Computed values

HSE06 run on Cu2CdGeTe2S2 [C2] finished: calculated E_gap = 1.10 eV
r2SCAN+rVV10 run on C18H6Br2N2O2 [P21/c] finished: formation energy per atom = 0.01 eV/atom
r2SCAN run on SrMgCu2 [Pmmn] finished: spectral width of the hyperbolic regime = 0.00 eV, average interband ε₂ between 800 and 2500 nm = 25
r2SCAN+rVV10 shifted to the HSE06 gap run on NaAgPuBr6 [P-31c] finished: n_⊥c (λ = 589 nm) = 2.58, c-axis refractive index at 589 nm = 2.27
r2SCAN+rVV10 run on non-crystalline Ge31Sb11S58 (remark: a learned potential made the glass; this method failed its lab check; its conductivities tend to be low) finished: k_AF (T = 300 K) = 0.212 W/m·K, α(300 K) = 0.147 mm²/s
r2SCAN run on Cu2MgO4 [Fd-3m] finished: n(Cu 3d) per atom summed over filled states = 8.9, band center ε_3d − E_VBM of occupied Cu states = -3.58 eV, n(O 2p) per atom summed over filled states = 5.2, band center ε_2p − E_VBM of occupied O states = -3.04 eV
r2SCAN+U and HSE06 run on NaGdCoWO6 [P21] finished: elastic stiffness C11 = 225 GPa, elastic stiffness C12 = 104 GPa, elastic stiffness C13 = 101 GPa, elastic stiffness C22 = 227 GPa, elastic stiffness C23 = 104 GPa, elastic stiffness C33 = 221 GPa
r2SCAN run on V8Cr2Mn [C2/m] finished: orbital-resolved DOS at E_F for V 3d (eV⁻¹ per V atom) = 1.01, orbital-resolved DOS at E_F for Cr 3d (eV⁻¹ per Cr atom) = 0.68, orbital-resolved DOS at E_F for Mn 3d (eV⁻¹ per Mn atom) = 0.52
r2SCAN run on CaRuCoO6 [P-31m] finished: electronic DOS in a window of about ±0.4 eV centered on the Fermi energy = 0.416 states/eV per atom, spin polarisation in the vicinity of the Fermi level = -25.14 %, largest single-site spin moment (m_max) = 1.929 Bohr magnetons
HSE06+D3 run on filled skutterudite CeFe4P12 [Im-3] finished: local spin moment on Ce = 0.73 Bohr magnetons
r2SCAN run on VPt5P [P4/mmm] finished: orbital-resolved DOS at E_F for V 3d (eV⁻¹ per V atom) = 1.25, orbital-resolved DOS at E_F for Pt 5d (eV⁻¹ per Pt atom) = 0.24, orbital-resolved DOS at E_F for P 3p (eV⁻¹ per P atom) = 0.13
r2SCAN run on Ta2AlCo5 [C222] finished: volume per atom = 12.6 Å³/atom